Simulation summary

compound  symmetry  method  result
CrCo3Ni4  I4/mmm  r2SCAN meta-GGA  electric field gradient Vzz at Cr 2.49 ×10²¹ V/m²; quadrupole asymmetry parameter for chromium 0.00; Cr quadrupolar coupling magnitude 9.04 MHz; frequency of the uppermost Cr NQR line 4.52 MHz; electric field gradient Vzz at Ni 1.23 ×10²¹ V/m²; quadrupole asymmetry parameter for nickel 0.63
Li4Nd3Ge4  Immm, #71  r2SCAN meta-GGA  electric field gradient Vzz at Li 0.05 ×10²¹ V/m²; quadrupole asymmetry parameter for lithium 0.43; Li quadrupolar coupling magnitude 0.052 MHz; frequency of the uppermost Li NQR line 0.027 MHz
CaV5O7  P2_1/m, #11  r²SCAN+U  electric field gradient Vzz at Ca 3.23 ×10²¹ V/m²; quadrupole asymmetry parameter for calcium 0.30; Ca quadrupolar coupling magnitude 3.18 MHz; frequency of the uppermost Ca NQR line 0.676 MHz
ScCoIr2B2  Cmmm  r2SCAN meta-GGA  electric field gradient Vzz at Sc -1.74 ×10²¹ V/m²; quadrupole asymmetry parameter for scandium 0.28; Sc quadrupolar coupling magnitude 9.24 MHz; frequency of the uppermost Sc NQR line 1.96 MHz; electric field gradient Vzz at Co -0.47 ×10²¹ V/m²
Ba7SrTi8O24  I4mm  r2SCAN meta-GGA  electric field gradient Vzz at Sr 0.35 ×10²¹ V/m²; quadrupole asymmetry parameter for strontium 0.00; Sr quadrupolar coupling magnitude 2.60 MHz; frequency of the uppermost Sr NQR line 0.433 MHz
Hf2Ni9Ga  P4/mmm, #123  r2SCAN meta-GGA  electric field gradient Vzz at Hf 1.35 ×10²¹ V/m²; quadrupole asymmetry parameter for hafnium 0.00; Hf quadrupolar coupling magnitude 110 MHz; frequency of the uppermost Hf NQR line 23.6 MHz; electric field gradient Vzz at Ga -0.25 ×10²¹ V/m²; quadrupole asymmetry parameter for gallium 0.00
Tl3Sc(PO4)2  P-3m1, #164  r2SCAN meta-GGA  electric field gradient Vzz at Sc 1.21 ×10²¹ V/m²; quadrupole asymmetry parameter for scandium 0.00; Sc quadrupolar coupling magnitude 6.45 MHz; frequency of the uppermost Sc NQR line 1.38 MHz; electric field gradient Vzz at P -1.78 ×10²¹ V/m²; quadrupole asymmetry parameter for phosphorus 0.00
Mn2FeTa6O18  C2/m, #12  r²SCAN+U  electric field gradient Vzz at Fe 16.7 ×10²¹ V/m²; quadrupole asymmetry parameter for iron 0.29
Cu3NbTe3S  R3m, #160  r²SCAN+rVV10  electric field gradient Vzz at Cu -1.80 ×10²¹ V/m²; quadrupole asymmetry parameter for copper 0.13; Cu quadrupolar coupling magnitude 9.55 MHz; frequency of the uppermost Cu NQR line 4.79 MHz; electric field gradient Vzz at Nb -1.78 ×10²¹ V/m²; quadrupole asymmetry parameter for niobium 0.00
La2NiAg  P4/mmm, #123  r2SCAN meta-GGA  electric field gradient Vzz at La -0.48 ×10²¹ V/m²; quadrupole asymmetry parameter for lanthanum 0.00; La quadrupolar coupling magnitude 2.40 MHz; frequency of the uppermost La NQR line 0.513 MHz; electric field gradient Vzz at Ni 0.49 ×10²¹ V/m²; quadrupole asymmetry parameter for nickel 0.00
TaNb5Sn2  P-4m2  r2SCAN meta-GGA  electric field gradient Vzz at Ta -2.17 ×10²¹ V/m²; quadrupole asymmetry parameter for tantalum 0.00; Ta quadrupolar coupling magnitude 166 MHz; frequency of the uppermost Ta NQR line 35.7 MHz; electric field gradient Vzz at Sn 1.77 ×10²¹ V/m²; quadrupole asymmetry parameter for tin 0.02
SnBi3  Pmm2, #25  r²SCAN+rVV10  electric field gradient Vzz at Sn 4.38 ×10²¹ V/m²; quadrupole asymmetry parameter for tin 0.43
Ca2MoO4  Pbca, #61  r²SCAN+U  electric field gradient Vzz at Ca 2.21 ×10²¹ V/m²; quadrupole asymmetry parameter for calcium 0.45; Ca quadrupolar coupling magnitude 2.18 MHz; frequency of the uppermost Ca NQR line 0.458 MHz; electric field gradient Vzz at Mo 7.41 ×10²¹ V/m²; quadrupole asymmetry parameter for molybdenum 0.95
Zr4CuC2  Cmcm  r2SCAN meta-GGA  electric field gradient Vzz at Cu -4.79 ×10²¹ V/m²; quadrupole asymmetry parameter for copper 0.20; Cu quadrupolar coupling magnitude 25.5 MHz; frequency of the uppermost Cu NQR line 12.8 MHz; electric field gradient Vzz at C -0.34 ×10²¹ V/m²; quadrupole asymmetry parameter for carbon 0.35
Sc8Ni2Zn  C2/m, #12  r2SCAN meta-GGA  electric field gradient Vzz at Ni -4.02 ×10²¹ V/m²; quadrupole asymmetry parameter for nickel 1; Ni quadrupolar coupling magnitude 15.8 MHz; frequency of the uppermost Ni NQR line 9.10 MHz; electric field gradient Vzz at Zn 4.09 ×10²¹ V/m²; quadrupole asymmetry parameter for zinc 0.26
ScMg4Rh5  P4/mmm, #123  r2SCAN meta-GGA  electric field gradient Vzz at Sc -0.08 ×10²¹ V/m²; quadrupole asymmetry parameter for scandium 0.00; Sc quadrupolar coupling magnitude 0.432 MHz; frequency of the uppermost Sc NQR line 0.093 MHz
Ti2PdC  P63/mmc  r2SCAN meta-GGA  electric field gradient Vzz at Ti -0.01 ×10²¹ V/m²; electric field gradient Vzz at Pd 11.5 ×10²¹ V/m²; quadrupole asymmetry parameter for palladium 0.00; Pd quadrupolar coupling magnitude 184 MHz; frequency of the uppermost Pd NQR line 55.3 MHz; electric field gradient Vzz at C 0.19 ×10²¹ V/m²
Ba4CaCu2Cr4F28  C2, #5  r²SCAN+U  electric field gradient Vzz at Ca 2.22 ×10²¹ V/m²; quadrupole asymmetry parameter for calcium 0.60; Ca quadrupolar coupling magnitude 2.19 MHz; frequency of the uppermost Ca NQR line 0.452 MHz; electric field gradient Vzz at Cu -18.1 ×10²¹ V/m²; quadrupole asymmetry parameter for copper 0.74
Ti2Ni4GaAl  P4/mmm, #123  r2SCAN meta-GGA  electric field gradient Vzz at Ni 0.03 ×10²¹ V/m²; electric field gradient Vzz at Ga 0.18 ×10²¹ V/m²; quadrupole asymmetry parameter for gallium 0.00; Ga quadrupolar coupling magnitude 0.738 MHz; frequency of the uppermost Ga NQR line 0.369 MHz; electric field gradient Vzz at Al -0.05 ×10²¹ V/m²
silver aluminum diselenide (AgAlSe2)  P-4m2, #115  r²SCAN+rVV10  electric field gradient Vzz at Ag -6.41 ×10²¹ V/m²; quadrupole asymmetry parameter for silver 0.00; electric field gradient Vzz at Al 0.56 ×10²¹ V/m²; quadrupole asymmetry parameter for aluminum 0.00; Al quadrupolar coupling magnitude 1.99 MHz; frequency of the uppermost Al NQR line 0.596 MHz
La2IrCu  Amm2, #38  r2SCAN meta-GGA  electric field gradient Vzz at Cu -4.21 ×10²¹ V/m²; quadrupole asymmetry parameter for copper 0.98; Cu quadrupolar coupling magnitude 22.4 MHz; frequency of the uppermost Cu NQR line 12.9 MHz
NaCuNpSe3  Cmcm, #63  r2SCAN meta-GGA  electric field gradient Vzz at Na -0.25 ×10²¹ V/m²; quadrupole asymmetry parameter for sodium 0.79; Na quadrupolar coupling magnitude 0.639 MHz; frequency of the uppermost Na NQR line 0.351 MHz; electric field gradient Vzz at Cu -0.49 ×10²¹ V/m²; quadrupole asymmetry parameter for copper 0.72
La4N3S  R-3m  r2SCAN meta-GGA  electric field gradient Vzz at S 0.76 ×10²¹ V/m²; quadrupole asymmetry parameter for sulfur 0.00; S quadrupolar coupling magnitude 1.27 MHz; frequency of the uppermost S NQR line 0.634 MHz
C24H22ClNO3  P1, #1  r²SCAN+rVV10  electric field gradient Vzz at N -10.7 ×10²¹ V/m²; quadrupole asymmetry parameter for nitrogen 0.12; N quadrupolar coupling magnitude 5.30 MHz; frequency of the uppermost N NQR line 4.14 MHz; electric field gradient Vzz at Cl 34.5 ×10²¹ V/m²; quadrupole asymmetry parameter for chlorine 0.14